First-principles data

Q: What does r²SCAN give for Mg2Ni6C (P4/mmm)?
A: The total spin moment is 0.00 μB per formula unit.

Q: What does HSE give for monoclinic SnB₂O₅ (No. 14)?
A: The magnetic moment is 0.00 μB per formula unit.

Task: estimate the r²SCAN result for orthorhombic silver sodium manganese telluride (AgNaMnTe₂) (No. 22).
Answer: magnetic moment per formula unit 0.00 μB

Q: What does GGA-PBEsol give for tetragonal Sc₃CoAu₂ intermetallic (No. 123)?
A: The magnetic moment is 0.47 μB/formula unit.

Q: What does GGA-PBEsol give for tetragonal ScNbMnFe intermetallic (No. 131)?
A: The total spin moment is 0.46 μB/formula unit.

Task: estimate the TM result for tetragonal TiAu₂ intermetallic (No. 139).
Answer: net magnetic moment 0.41 μB/formula unit

Q: What does r2SCAN+rVV10 give for Mg4MnTe4S (I-4)?
A: The total magnetic moment is 0.00 μB/formula unit.

Q: What does r²SCAN give for cubic RhInSn intermetallic (No. 216)?
A: The net moment is 0.00 μB/formula unit.

Task: estimate the r²SCAN result for hexagonal Co₃In intermetallic (No. 194).
Answer: magnetic moment 5.19 μB/formula unit

Q: What does LAK give for tetragonal magnesium phosphide (MgP₄) (No. 92)?
A: The magnetic moment per formula unit is 0.00 μB.

Task: estimate the GGA-PBE result for cubic MgIrPdIn intermetallic (No. 216).
Answer: total spin moment 0.00 μB/formula unit

Q: What does GGA-PBE give for monoclinic CrVOF₅ (No. 4)?
A: The total magnetic moment is 0.00 μB/formula unit.